Calculated properties

According to r²SCAN, non-crystalline Si0.35C0.49N0.16 (2.372 g/cc) (remark: a learned potential made the glass) has a static k value of 13.4.
According to r2SCAN+rVV10 with HSE06 band edges, sulfur-site nitrogen in bulk Janus 3R-MoSeS (in the growth that favours it most) has a formation energy ΔE_f with the Fermi level at the center of the bandgap of 1.15 eV.
At the r²SCAN level, Y3Co4Si4 [I-43m, No. 217] shows a formation energy of -0.7 eV per atom.
At the AMSET without the carriers' screening of phonons (r2SCAN's bands fitted to HSE06's, with spin-orbit coupling) level, Ag2BiO3 [Pnn2, No. 34] shows a μ_e (AMSET, 900 K) of 0.0 cm²/(V s), an AMSET-calculated power factor (PF) at 900 K, maximised over electron concentration of 1.3 μW/(cm K²), an AMSET thermopower at n = 10¹⁹ cm⁻³ and T = 900 K of -562 μV/K, a maximum figure of merit zT under electron doping at 900 K using an assumed lattice thermal conductivity of 0.11, an electron mobility μ_e at 900 K along the second-highest-mobility axis (AMSET) of 0.0 cm²/(V s) and a Fröhlich scattering rate for electrons in the pristine material at 900 K of 806.2 per ps.
At the HSE06 level, zinc-site lithium next to an indium-site vacancy in InGaZnO4 [P2/m, No. 10] (an ordered alloy) (remark: Li_Zn–v_In(+1) can rearrange into a lower defect; the host may rearrange around Li_Zn–v_In(+1); a lower state of Li_Zn–v_In(+1) may be missing; Li_Zn–v_In can rearrange into a lower defect) shows a magnetic moment (q = +1) of 3 Bohr magnetons.
According to r²SCAN, the (100) surface of Y2Cu2O5 [Pnma] (ending in CuO2 over CuO2 and Y4O2, from the bulk band edges) has a surface electron affinity (EA) of 4.6 eV.
According to r²SCAN, Pm4Si3 [I-43d] has a formation energy of -0.8 eV per atom.
At the r²SCAN level, LaIrCuIn5 [Imm2, No. 44] shows a density of states at the Fermi level with spin-orbit coupling of 0.39 per eV per atom.
At the HSE06 + SOC level, n-type carriers in Ba4Hf3O10 [I4/mmm, No. 139] shows a maximum power factor per unit relaxation time (PF/τ) for Seebeck magnitudes ≥ 100 μV/K at 300 K of 10 ×10¹⁰ W/(m K² s).
At the r2SCAN+U+rVV10 level, FeSeCl7 [P1, No. 1] shows an elastic shear modulus of 7.5 GPa, a tensile modulus of 18.8 GPa, a lateral contraction ratio ν of 0.25, a density ρ of 2.66 g/cm^3, a bulk modulus of 12.7 GPa and an A^U of 0.14.
At the r²SCAN level, Rh2Pd3 [R-3m] (+1.6% uniaxial strain along [1-100], other dimensions held) shows a mean nearest-neighbour (NN) spacing of 2.694 Å, a minimum distance from Pd to its nearest neighbors of 2.737 Å and a longest Pd–X distance (X = first-shell neighbor) of 2.800 Å.
According to r2SCAN+rVV10, Pm-3m TiRu(100) on Pnma YScO3(100) has a minimum interfacial distance of 1.90 Å and an interfacial dipole of 1.56 eV.
At the r²SCAN level, Y6TeS12 [R-3, No. 148] shows a mean atoms-in-molecules (AIM) charge on Y of 2.05 e, a mean atoms-in-molecules (AIM) charge on Te of 1.40 e and a mean atoms-in-molecules (AIM) charge on S of -1.14 e.
According to HSE06, Y4Ni3FeO12 [P-1, No. 2] has a max abs(m) in Fe atomic spheres of 3.79 Bohr magnetons, a max abs(m) in Ni atomic spheres of 1.25 Bohr magnetons and a max abs(m) in O atomic spheres of 0.10 Bohr magnetons.
At the r²SCAN level, BaAg2Nb2O7 [Imm2] shows a 2p orbital population per O atom (occupied states) of 5.0 and a DOS-weighted average of E − E_VBM over occupied O 2p states of -2.60 eV.
At the r2SCAN with HSE06 band edges level, an oxygen interstitial in orthorhombic SrZrO3 [Pnma, No. 62] shows a (2+/+) CTL below the CBM of 4.99 eV, a (+/0) CTL above the VBM of 0.80 eV, a (+/0) CTL below the CBM of 4.51 eV, a (0/2-) CTL above the VBM of 2.70 eV and a (0/2-) CTL below the CBM of 2.61 eV.
At the r²SCAN level, FeNiRh2 [I-4m2, No. 119] shows a minimum iron–rhodium bond distance d_min of 2.61 Å and a minimum nickel–rhodium bond distance d_min of 2.61 Å.
At the r²SCAN level, Ba2P2Se6 [P21/c] shows a density ρ of 4.54 g/cm^3, a signed distance to the hull of all other phases (positive above) of -71 meV atom⁻¹ and a cohesive energy per atom of 3.81 eV per atom.
According to r2SCAN+rVV10, HfNbO4(100) surface [I4_1md, No. 109] has a surface ionisation energy of 4.1 eV.
According to r2SCAN+U+rVV10, SnVO2 [P-3, No. 147] (remark: the magnetic order is undecided) has a magnetic moment of 0.5 μB per atom.
According to HSE06, NaAlI4(100) surface [I-4, No. 82] (10.7 Å film) has a surface energy of 0.0 J/m².
According to r2SCAN+rVV10, CsVAt3 [P63/mmc] has a 5p orbital population per Cs atom (occupied states) of 6.0, a DOS-weighted average of E − E_VBM over occupied Cs 5p states of -8.81 eV, a 3d orbital population per V atom (occupied states) of 3.8, a DOS-weighted average of E − E_VBM over occupied V 3d states of -0.76 eV, a 6p orbital population per At atom (occupied states) of 5.5 and a DOS-weighted average of E − E_VBM over occupied At 6p states of -2.41 eV.
At the r²SCAN level, CaZr(BO3)2 [R-3, No. 148] shows an average Ca vibrational frequency ω_av of 203 cm⁻¹, an average Zr vibrational frequency ω_av of 217 cm⁻¹, an average B vibrational frequency ω_av of 894 cm⁻¹ and an average O vibrational frequency ω_av of 492 cm⁻¹.
According to r2SCAN+U, NiPdUO6 [P4_2nm, No. 102] has an electron DOS effective mass of 5.1 m0, an effective density of states in the conduction band at 300 K of 2.9e+20 per cm³, an energy offset of the next same-spin conduction band of 0.00 eV, a hole mass of 15 m0, a density-of-states mass m_d* for holes of 17 m0 and a N_V (300 K) of 1.7e+21 per cm³.